Calculated properties

Task: estimate the r²SCAN result for Cr2 F7 Li1 (C2/c) (remark: another spin order may be lower).
Answer: total magnetic moment per formula unit 6.0 μB

Task: estimate the GGA-PBEsol result for CoNiCu (P3m1) (remark: other calculations of this phase find no net moment).
Answer: total magnetic moment per formula unit 2.11 μB

Q: What does r²SCAN-L give for AmO2 (I41/amd) (remark: another spin order may be lower)?
A: The total magnetic moment per formula unit is 5.00 μB.

Task: estimate the r²SCAN result for Ge1 Rh3 Sn2 (P-62m).
Answer: total magnetic moment per formula unit 0.00 μB

Q: What does revTPSS give for perovskite KCoF3 (Pm-3m) (remark: in its own antiferromagnetic order)?
A: The total magnetic moment per formula unit is 0.00 μB.

Q: What does r²SCAN+rVV10 give for Li1 O6 Ru1 W1 (Pbcn)?
A: The total magnetic moment per formula unit is 0.00 μB.

Q: What does r²SCAN give for Co3 Ni1 (Pm-3m)?
A: The total magnetic moment per formula unit is 6.17 μB.

Task: estimate the r²SCANh result for wurtzite MgS.
Answer: total magnetic moment per formula unit 0.00 μB

Q: What does GGA-PBEsol give for Au1 Co2 Cu1 N1 (P4/mmm) (remark: not the ground state)?
A: The total magnetic moment per formula unit is 0.00 μB.

Task: estimate the r²SCAN+rVV10 result for Cu1 Mn5 Te8 (F-43m).
Answer: total magnetic moment per formula unit 20.00 μB

Q: What does r²SCAN give for Cu2 Ga1 Sr2 (C2/c)?
A: The total magnetic moment per formula unit is 0.00 μB.

Task: estimate the r²SCAN result for Li3 O4 Ta1 (P4/mmm).
Answer: total magnetic moment per formula unit 0.00 μB